[r2SCAN+U] Cs3MoF7 (P4/mbm, #127): total spin moment = 2.00 μB/formula unit
[r2SCAN+rVV10] K2Zn(N3)N (P2/m): total spin moment = 0.00 μB/formula unit
[r2SCAN] calcium metasilicate (CaSiO3) (Imma, #74): total spin moment = 0.00 μB/formula unit
[PBE] LiLa2Co6 (I41/amd, #141): total spin moment = 6.17 μB/formula unit
[r2SCAN] Y23AgAl8O48 (Pm): total spin moment = 0.00 μB/formula unit
[r2SCAN] Sc3MgFe2 (P4/mmm, #123): total spin moment = 0.00 μB/formula unit
[HSE06] In4GeSiS4 (P3m1, #156): total spin moment = 0.00 μB/formula unit
[r2SCAN+rVV10] Ce3OsI3 (P21/m, #11): total spin moment = 0.00 μB/formula unit
[r2SCAN-L] C49 titanium disilicide (Cmcm, #63): total spin moment = 0.00 μB/formula unit
[PBEsol] TaWRu2Co2 (Imm2, #44) (remark: doubtful; another spin order may be lower): total spin moment = 0.66 μB/formula unit
[PBEsol] Fe2AlO4 spinel (Fd-3m): total spin moment = 9.00 μB/formula unit
[r2SCAN] BaIr5B3 (C2, #5): total spin moment = 0.00 μB/formula unit
[rev-vdW-DF2] HfSiTe (P-3m1): total spin moment = 0.00 μB/formula unit
[r2SCAN] Mn2SbVO6 (P-1, #2): total spin moment = 0.00 μB/formula unit
[r2SCAN+U] K5V10O4F17 (P1, #1): total spin moment = 0.00 μB/formula unit
[r2SCAN+rVV10] mullite-type Bi2Al4O9: total spin moment = 0.00 μB/formula unit
[r2SCAN+D4] BF3 (R-3c): total spin moment = 0.00 μB/formula unit
[r2SCAN] BaPd2Se3 (P41212): total spin moment = 0.00 μB/formula unit
[r2SCAN] SnOsS (Pmn21, #31): total spin moment = 0.00 μB/formula unit
[r2SCAN] Ni2SbPO8 (Imm2) (remark: another spin order may be lower): total spin moment = 2.00 μB/formula unit
[r2SCAN+rVV10] GaV(P2O7)2 (P21, #4): total spin moment = 0.00 μB/formula unit
[r2SCAN+rVV10] CuZn2GaSe4 (I-4, #82): total spin moment = 0.00 μB/formula unit
[r2SCAN+U] FeSb2O3F2 (Cmcm, #63) (remark: the magnetic order is undecided): total spin moment = 4.0 μB/formula unit
[r2SCAN+rVV10] Li2Hg3PbBi4 (P4mm, #99): total spin moment = 0.00 μB/formula unit
[PBEsol] MgGa (I41/a, #88): total spin moment = 0.00 μB/formula unit
[r2SCAN+rVV10] Ga3SbAs2 (I222): total spin moment = 0.00 μB/formula unit
[r2SCAN+rVV10] K2TcBr6 (P21/c, #14): total spin moment = 0.00 μB/formula unit
[r2SCAN] Fe4Ni5Al10 (R-3m): total spin moment = 0.00 μB/formula unit
[r2SCAN+rVV10] PtTl2 (I4/mcm): total spin moment = 0.00 μB/formula unit
[SCAN] BaCaSi (P-62m): total spin moment = 0.00 μB/formula unit
[r2SCAN] Y2ZrN3 (P-3m1, #164): total spin moment = 0.00 μB/formula unit
[r2SCAN] AgMnCrS4 (Imma, #74): total spin moment = 6.00 μB/formula unit